Calculated properties

formula  symmetry  system  theory  result  observed
α-Ge  -  pressure: 1.5 GPa  PET-OMAD-S (machine-learned potential)  mean linear thermal expansion coefficient at 300 K 4.910 10⁻⁶/K; mean Grüneisen parameter at 300 K 0.610; heat capacity at constant pressure at 300 K 23.14 J/(mol K); entropy at 298.15 K 32.51 J/(mol K)  Ge (Fd-3m) at ambient pressure: Grüneisen parameter = 0.7 (single crystal, from expansion and compressibility), standard entropy = 31 J/(mol K) (298 K); Ge (diamond, Fd-3m) at ambient pressure: linear thermal expansion coefficient = 5.8 10⁻⁶/K, heat capacity = 22.5 J/(mol K) (273 to 373 K)
barium palladium boride BaPd12B4  #204  -  a learned potential, quasi-harmonic to first order, at constant pressure, on a structure that the potential relaxed and DFT didn't  heat capacity at constant pressure at 300 K by a learned potential 384 J/(mol K)  -
Cd4SeTe3  #115  -  PET-OMAD-S (machine-learned potential)  lowest optical phonon at the zone centre (negative if imaginary) 31.95 cm⁻¹; mean linear thermal expansion coefficient at 300 K 7.244 10⁻⁶/K; mean Grüneisen parameter at 300 K 0.741; heat capacity at constant pressure at 300 K 195.28 J/(mol K); entropy at 298.15 K 372.72 J/(mol K)  -
Rb7V2F11  I4/mmm  -  PET-OMat, harmonic (on a structure that the potential relaxed and DFT didn't)  ratio of the lowest phonon gap's upper edge to its lower (1 if there is no gap) by a learned potential 1; zero-point energy by a learned potential 30.6 meV per atom; vibrational entropy at 298 K by a learned potential 736 J/(mol K); harmonic heat capacity at 298 K by a learned potential 464 J/(mol K)  -
cassiterite (SnO2)  -  pressure: 6 GPa  PBEsol  entropy at 298.15 K 55.02 J/(mol K)  SnO2 (P42/mnm) at ambient pressure: standard entropy = 49 J/(mol K) (298 K)
YPd2Be5 intermetallic  #187  -  a learned potential, harmonic, at constant volume, on a structure that the potential relaxed and DFT didn't  harmonic heat capacity at 298 K by a learned potential 157.6 J/(mol K)  -
cadmium zinc sulfide CdZn3S4  #8  -  PBEsol  lowest optical phonon at the zone centre (negative if imaginary) 50.00 cm⁻¹; mean linear thermal expansion coefficient at 300 K 5.651 10⁻⁶/K; mean Grüneisen parameter at 300 K 0.670; heat capacity at constant pressure at 300 K 182.32 J/(mol K); entropy at 298.15 K 252.00 J/(mol K)  -
Ba4Sn3 intermetallic  #220  -  a learned potential, quasi-harmonic to first order, at constant pressure, on a structure that the potential relaxed and DFT didn't  heat capacity at constant pressure at 300 K by a learned potential 175.7 J/(mol K)  -
NbReSi  P-62m  -  a learned potential, harmonic, on a structure that the potential relaxed and DFT didn't  ratio of the lowest phonon gap's upper edge to its lower (1 if there is no gap) by a learned potential 1.49; zero-point energy by a learned potential 43.2 meV per atom; vibrational entropy at 298 K by a learned potential 82.2 J/(mol K)  -
cesium nitride CsN3  #140  temperature: 300  PET-OMAD, anharmonic (SCPH), at 300 K (on a structure that the potential relaxed and DFT didn't)  volume at 300 K by SCPH in a learned potential 21.83 Å³ per atom; vibrational entropy at 300 K by SCPH in a learned potential 127.6 J/(mol K)  CsN3 (tetragonal, I4/mcm): standard entropy = 134 J/(mol K)
RuOsIr2 intermetallic  #148  -  r²SCAN, quasi-harmonic to first order, at constant pressure  heat capacity at constant pressure at 300 K by r2SCAN 98.4 J/(mol K)  -
dysprosium iridium silicide DyIrSi3  #107  -  PBEsol, harmonic  vibrational entropy at 298 K by PBEsol 147.0 J/(mol K); lowest phonon among the waves that double the cell (negative if imaginary) by PBEsol 75 cm⁻¹; highest phonon at Γ without the LO shift by PBEsol 430 cm⁻¹; mean phonon frequency by PBEsol 223 cm⁻¹; zero-point energy by PBEsol 41.6 meV per atom; ratio of the lowest phonon gap's upper edge to its lower (1 if there is no gap) by PBEsol 1.11  -
scandium tungsten oxide ScWO4  #65  -  harmonic phonons (r²SCAN+U, with PBEsol+U's Born charges)  mean phonon frequency by r2SCAN+U 376 cm⁻¹; top of the phonon spectrum by r2SCAN+U 861 cm⁻¹; zero-point energy by r2SCAN+U 69.8 meV per atom; harmonic heat capacity at 298 K by r2SCAN+U 112.2 J/(mol K)  -
NaSiBO4  #29  -  a learned potential, harmonic, at constant volume, on a structure that the potential relaxed and DFT didn't  harmonic heat capacity at 298 K by a learned potential 102.9 J/(mol K)  -
B2 PdAl  Pm-3m  -  PBEsol, harmonic  ratio of the lowest phonon gap's upper edge to its lower (1 if there is no gap) by PBEsol 1.44; zero-point energy by PBEsol 33.8 meV per atom; vibrational entropy at 298 K by PBEsol 65.8 J/(mol K)  -
scandium arsenide ScAs  #225  -  PET-OMat, quasi-harmonic to first order, at constant pressure (on a structure that the potential relaxed and DFT didn't)  heat capacity at constant pressure at 300 K by a learned potential 47.6 J/(mol K)  -
ScGaAlN3  P3m1  -  PET-OMAD-S (machine-learned potential)  entropy at 298.15 K 94.92 J/(mol K)  -
silver bismuth selenide AgBiSe2  #164  -  PBEsol, harmonic, at constant volume  harmonic heat capacity at 298 K by PBEsol 98.0 J/(mol K)  -
Ba2InO2N  Cmc21  -  a learned potential, harmonic, on a structure that the potential relaxed and DFT didn't  ratio of the lowest phonon gap's upper edge to its lower (1 if there is no gap) by a learned potential 1.11; zero-point energy by a learned potential 44.1 meV per atom; vibrational entropy at 298 K by a learned potential 172.2 J/(mol K)  -
tetragonal PtS  -  -  PET-OMAD-S (machine-learned potential)  lowest optical phonon at the zone centre (negative if imaginary) 105.4 cm⁻¹; mean linear thermal expansion coefficient at 300 K 7.178 10⁻⁶/K; thermal expansion coefficient across the c axis at 300 K 6.159 10⁻⁶/K; thermal expansion coefficient along the c axis at 300 K 9.216 10⁻⁶/K; mean Grüneisen parameter at 300 K 1.335; heat capacity at constant pressure at 300 K 44.02 J/(mol K)  heat capacity = 43.4 J/(mol K) (cooperite (B17), 298 K)
calcium copper silicide CaCu2Si2  #139  -  PBEsol  lowest optical phonon at the zone centre (negative if imaginary) 107.2 cm⁻¹; mean linear thermal expansion coefficient at 300 K 12.85 10⁻⁶/K; mean Grüneisen parameter at 300 K 1.633; heat capacity at constant pressure at 300 K 116.05 J/(mol K); entropy at 298.15 K 142.00 J/(mol K)  -
NbO(PO4)  #44  -  r²SCAN, harmonic  ratio of the lowest phonon gap's upper edge to its lower (1 if there is no gap) by r2SCAN 1.05; zero-point energy by r2SCAN 91.1 meV per atom; vibrational entropy at 298 K by r2SCAN 109.9 J/(mol K)  -
erbium tantalum oxide ErTaO4  #13  -  PBEsol, quasi-harmonic to first order, at constant pressure  heat capacity at constant pressure at 300 K by PBEsol 115.8 J/(mol K)  -
sodium copper selenide NaCuSe  #129  element: Cu  PET-MAD, harmonic (on a structure that the potential relaxed and DFT didn't)  ratio of the lowest phonon gap's upper edge to its lower (1 if there is no gap) by a learned potential 1; zero-point energy by a learned potential 23.7 meV per atom; vibrational entropy at 298 K by a learned potential 119.7 J/(mol K); harmonic heat capacity at 298 K by a learned potential 72.3 J/(mol K); mean frequency of Cu's vibrations by a learned potential 91 cm⁻¹; root-mean-square displacement of Cu along one axis at 298 K by a learned potential 0.150 Å  -
niobium oxide NbO  #221  -  PBEsol with the coupling to phonons  Sommerfeld coefficient γ 2.66 mJ/(mol K²)  Sommerfeld coefficient = 2.48 mJ/(mol K²) (ordered defect NaCl)
barium copper tungsten oxide Ba2CuWO6  #139  -  harmonic phonons (r²SCAN, with PBE+U's Born charges)  ratio of the lowest phonon gap's upper edge to its lower (1 if there is no gap) by r2SCAN 1.09; top of the phonon spectrum by r2SCAN 820 cm⁻¹; lowest optical phonon at Γ (negative if imaginary) by r2SCAN 87 cm⁻¹; harmonic heat capacity at 298 K by r2SCAN 203 J/(mol K)  -
Cd2STe  #160  -  PET-OMAD-S (machine-learned potential)  lowest optical phonon at the zone centre (negative if imaginary) 28.50 cm⁻¹; mean linear thermal expansion coefficient at 300 K 7.312 10⁻⁶/K; mean Grüneisen parameter at 300 K 0.766; heat capacity at constant pressure at 300 K 96.00 J/(mol K); entropy at 298.15 K 169.76 J/(mol K)  -
Na2SrHgSb2  P3m1  -  PBEsol, quasi-harmonic to first order, at constant pressure, with the electrons' part, if any  heat capacity at constant pressure at 300 K by PBEsol 151.2 J/(mol K)  -
TaO2(ClO2)  #4  -  a learned potential, harmonic, on a structure that the potential relaxed and DFT didn't  ratio of the lowest phonon gap's upper edge to its lower (1 if there is no gap) by a learned potential 1.11; zero-point energy by a learned potential 68.7 meV per atom; vibrational entropy at 298 K by a learned potential 129.0 J/(mol K)  -
calcium yttrium rhodium oxide CaYRh2O6  #38  double counting: following, kelvin: 600  PBEsol+DMFT at 600 K  magnetic ions' share of the states at the poorer edge of the gap by DMFT, taken as 0 if there is no gap or a wide band sets it 0.0 %; electronic heat capacity coefficient by DMFT 17 mJ/(mol K²)  -
antifluorite Rb2Te  #225  -  PBEsol  lowest optical phonon at the zone centre (negative if imaginary) 71.75 cm⁻¹; mean linear thermal expansion coefficient at 300 K 28.09 10⁻⁶/K; mean Grüneisen parameter at 300 K 1.313; heat capacity at constant pressure at 300 K 76.65 J/(mol K); entropy at 298.15 K 167.01 J/(mol K)  -
Ba2Mg4SbAs3  #8  -  PET-OMAD-S (machine-learned potential)  mean linear thermal expansion coefficient at 300 K 14.60 10⁻⁶/K; mean Grüneisen parameter at 300 K 1.323; heat capacity at constant pressure at 300 K 240.8 J/(mol K); entropy at 298.15 K 363.7 J/(mol K)  -